Simulation summary

tungstenite (tungsten(IV) sulfide) [P6_3/mmc], V_W–O_S pair / HSE06 hybrid DFT / binding energy of the complex (positive means attraction) for Fermi energy at the valence band edge: 0.43 eV / binding energy of the complex (positive means attraction) for Fermi energy at mid-gap: 0.52 eV / binding energy of the complex (positive means attraction) for neutral pair from neutral constituents: 0.43 eV
rhombohedral lanthanum aluminium oxide, V_La–Mg_Al pair / HSE06 hybrid DFT (remark: the host may rearrange around Mg_Al–v_La(+1); a lower state of Mg_Al–v_La(+1) may be missing) / binding energy of the complex (positive means attraction) for (Mg_Al–V_La)⁺ from Mg_Al⁰ + V_La⁺: 1.68 eV
h-BN [P63/mmc], C on N's site next to interstitial H / PBE0 (remark: C_N–H_i(-2) is lower with its parts further apart) / binding energy of the complex (positive means attraction) for (C_N–H_i)²⁻ from C_N⁻ + H_i⁻: -0.72 eV
rutile (titanium(IV) oxide), H_i–Mg_Ti pair / r2SCAN meta-GGA (remark: sensitive to the host's soft mode) / binding energy of the complex (positive means attraction) for (Mg_Ti–H_i)⁻ from Mg_Ti²⁻ + H_i⁺: 0.10 eV